Calculated properties

With DFT-r2SCAN, we obtain for Li3CuNp2Se6 [C2/m] a 3d orbital population per Cu atom (occupied states) of 9.8, a band center ε_3d − E_VBM of occupied Cu states of -1.23 eV, a 6d orbital population per Np atom (occupied states) of 2.3, a 5f orbital population per Np atom (occupied states) of 3.9, a band center ε_5f − E_VBM of occupied Np states of -1.29 eV and a 4p orbital population per Se atom (occupied states) of 4.7. Calculations on Sc2Ti5B8C3 [P-3m1, no. 164] (partner: Cu(001)) with r2SCAN+rVV10 yield a work of adhesion to Cu(001) (r2SCAN+rVV10) of 4.10 J m⁻². With r2SCAN+rVV10, we obtain for Sc2HfSb3 [I4/mmm, no. 139] a bulk modulus B of 83 GPa. With DFT-r2SCAN, we obtain for Sr2Rh4InSb3 [P-4m2, no. 115] a principal component of the electric field gradient at the strontium site of 1.54 ×10²¹ V/m², a strontium electric field gradient (EFG) asymmetry parameter of 0.36, an absolute value of eQV_zz/h at the strontium nucleus of 11.4 MHz, a max. NQR freq. (Sr) of 1.88 MHz, a principal component of the electric field gradient at the indium site of -3.02 ×10²¹ V/m² and an indium electric field gradient (EFG) asymmetry parameter of 0.00. With DFT-r2SCAN, we obtain for RbAlSi3O8 [P-1, no. 2] a hull distance of 0.0 meV atom⁻¹, a cohesion energy of 6.21 eV per atom and a theoretical density of 2.87 g/cm3. Experimentally, RbAlSi3O8 (Rb-feldspar, C2/m) has a density of 2.93 g/cm³ (from X-ray cell). With DFT-r2SCAN, we obtain for shandite-type Co3In2S2 a real relative permittivity (n² − k²) at 633 nm of 3.7 and an Im(ε) at 633 nm of 17. With DFT (LDA), we obtain for InGaS2 [I4/mcm, no. 140] an atomic volume of 22 Å³/atom. Calculations on morinite (NaCa2Al2(PO4)2(OH)F4·2H2O) (evaluated at temperature T = 600 K) with DFT-r2SCAN yield a wavenumber below which modes carry 50% of the heat in a polycrystal with 100 nm grains of 70 cm^-1 and a wavenumber below which modes carry 90% of the heat in a polycrystal with 100 nm grains of 249 cm^-1. Calculations on TiMnIr6 [P-6m2, no. 187] with rev-vdW-DF2+SOC yield a density of states within about 0.2 eV of the Fermi energy of 0.792 states/eV per atom, a largest atomic spin magnetic moment of 1.821 Bohr magnetons and a largest magnitude of the atomic orbital moment μ_L of 0.099 Bohr magnetons. With rev-vdW-DF2, we obtain for FeCl2F6 [R-3, no. 148] (at 4.5 gigapascals) a magnetic moment of 0.2 μB/atom. With Boltzmann equation in r2SCAN+rVV10, with Sn's mass set to 72.6, we obtain for SnAsS [P-1, no. 2] (temperature: 300, mass of: Sn, mass: 72.6) a relative coherence contribution to the lattice thermal conductivity at 300 K (BTE, r2SCAN, one element's mass changed) of 1.94 %, a r2SCAN BTE 4ph share of heat-carrying phonon scattering at T = 300 K with mass substitution on one element of 14.1 %, a mean free path Λ_50 at which the normalized cumulative κ_lat reaches 0.5 (r²SCAN BTE, one element's mass modified, T = 300 K) of 21.7 nm, a lattice thermal conductivity along the a axis at 300 K from the Boltzmann transport equation in r2SCAN with the atomic mass of one element changed of 2.62 W/mK, a κ_L along b at 300 K (r2SCAN, phonon BTE, modified mass for one element) of 6.54 W/mK and a c-axis lattice thermal conductivity at 300 K from the Boltzmann transport equation in r2SCAN with the atomic mass of one element altered of 2.37 W/mK. Calculations on K2Li2HfSe4 [C2/m, no. 12] with r2SCAN shifted to the HSE06 gap yield a n_∞ of 2.34, an optical dielectric constant of 5.49, an optical constant n at 589 nm of 2.66, a zero-frequency electronic birefringence Δn(0) of 0.182, an optical birefringence at 589 nm of 0.486 and a threshold energy for direct absorption of 1 per micrometer of 1.93 eV. With r2SCAN+U, we obtain for SrGe2VO7 [C2] an absolute difference between majority- and minority-spin VBM energies of 0.98 eV and an energy of the other spin channel's band edge above the conduction band minimum of 0.83 eV. With DFT-PBEsol, we obtain for Ni3Co2Cu [P-3m1, no. 164] a density of states within about 0.2 eV of the Fermi energy of 1.423 states/eV per atom, a spin polarization near the Fermi level of -78.22 % and a largest atomic spin magnetic moment of 1.722 Bohr magnetons. With r2SCAN+rVV10 shifted to the HSE06 gap, we obtain for Y6NiBr10 [P-1, no. 2] a calculated absorption onset relative to the band gap of 0.12 eV, a threshold energy for direct absorption of 10 per micrometer of 1.20 eV, a direct absorption coefficient at 589 nm of 9.9 per μm and a theoretical maximum power conversion efficiency of a 0.5 μm thick solar cell from direct absorption of 25.7 %. Calculations on Sr2RhAu3Sn4 [P-4m2, no. 115] with DFT-r2SCAN yield a principal component of the electric field gradient at the strontium site of 1.01 ×10²¹ V/m², a strontium electric field gradient (EFG) asymmetry parameter of 0.89, an absolute value of eQV_zz/h at the strontium nucleus of 7.43 MHz, a max. NQR freq. (Sr) of 1.16 MHz and a rhodium electric field gradient (EFG) asymmetry parameter of 0.00.